Simulation summary

Within RPA+ on r2SCAN's orbitals, a Schottky-type pair of vacancies in rock salt CsF is found to have a formation energy for non-interacting defects with full formal charges of 1.89 eV.
Within DFT (r2SCAN), a Si-for-O substitution in non-crystalline Al25Hf12.5O62.5 (mean over sites, Fermi level at the valence band's top, against Si and O2 molecules) (remark: the same calculation in HSE06 failed its lab check; a learned potential made the glass) is found to have a formation energy in charge state +2 of 2.69 eV, a formation energy in charge state +1 of 5.99 eV, a formation energy in charge state 0 of 8.92 eV, a formation energy in charge state -1 of 12.60 eV and a formation energy in charge state -2 of 16.13 eV.
A Sb-for-W substitution in non-crystalline W25O75 (mean over sites, Fermi level at the valence band's top, against rhombohedral Sb and bcc W) was studied in DFT (r2SCAN) (remark: the same calculation in HSE06 failed its lab check; a learned potential made the glass), where its formation energy in charge state 0 equals 5.30 eV, its formation energy in charge state -1 equals 5.95 eV, its formation energy in charge state -2 equals 8.71 eV and its formation energy in charge state -3 equals 10.39 eV.
Within DFT (r2SCAN), an interstitial Ag atom in non-crystalline Te33.33O66.67 (mean over sites, Fermi level at the valence band's top, against fcc Ag) (remark: the same calculation in HSE06 failed its lab check; a learned potential made the glass) is found to have a formation energy in charge state +3 of -1.96 eV, a formation energy in charge state +2 of -0.93 eV, a formation energy in charge state +1 of -0.78 eV, a formation energy in charge state 0 of 1.64 eV and a formation energy in charge state -1 of 3.04 eV.
Within DFT (r2SCAN), a Si-for-Al substitution in non-crystalline Al40O60 (mean over sites, Fermi level at the valence band's top, against Si and fcc Al) (remark: the same calculation in HSE06 failed its lab check; a learned potential made the glass) is found to have a formation energy in charge state +1 of -0.71 eV, a formation energy in charge state 0 of 3.60 eV and a formation energy in charge state -1 of 7.07 eV.
A F-for-O substitution in non-crystalline Hf33.33O66.67 (mean over sites, Fermi level at the valence band's top, against F2 molecules and O2 molecules) was studied in DFT (r2SCAN) (remark: the same calculation in HSE06 failed its lab check; a learned potential made the glass), where its formation energy in charge state +1 equals -2.71 eV, its formation energy in charge state 0 equals 1.35 eV and its formation energy in charge state -1 equals 5.30 eV.